DFT results

At the Tersoff (force field) level, 2H-Si0.5Ge0.5 (+1.2% equibiaxial strain in (0001)) shows an energy relative to the unstrained cell of 3.766 meV/atom and a mean in-plane stress, positive in tension of 2.322 GPa. According to HSE06+SOC, electron transport in Ba3Mg2Cu2P4 [P-3m1] has a Seebeck coefficient at 300 K (doping 1e+18 per cm³) of -562 μV/K, a Seebeck coefficient at 300 K (doping 1e+19 per cm³) of -364 μV/K, a Seebeck coefficient at 300 K (doping 1e+20 per cm³) of -169 μV/K and a Seebeck coefficient at 300 K (doping 1e+21 per cm³) of -52 μV/K. According to r2SCAN+rVV10, ordered K0.5Na0.5BCl4 [R-3] has an energy above hull of 0.0 meV/atom, a cohesive energy of 3.64 eV/atom and a density of 2.23 g/cm³. According to r2SCAN+SOC, AgCuGa2Te2Se2 [C2] (remark: The undoped crystal's own electrons and holes change the coefficient by 10 μV/K or more up to 10¹⁸ per cm³ at 600 K and up to 10¹⁹ at 900 K, and the second set's often at heavier doping and lower temperature too. Those values, of which some even have their sign reversed, hang on the gap, and on giving electrons and holes the same relaxation time. r2SCAN usually makes a gap too narrow. HSE06 gives these bands a gap of 1.07 eV) has a undoped conductivity over relaxation time (third, 300 K) of 4.3e-05 ×10¹⁸ per Ω m s, a undoped conductivity over relaxation time (third, 600 K) of 0.019 ×10¹⁸ per Ω m s and a undoped conductivity over relaxation time (third, 900 K) of 0.19 ×10¹⁸ per Ω m s.